Compound & Space group & Case & Method & Ir Mössbauer isomer shift with respect to iridium metal [mm/s] & Ir quadrupole splitting [mm/s] \\
\hline
IrSnBi & F-43m & 193Ir Mössbauer spectrum & r2SCAN meta-GGA & -0.46 & 0.00 \\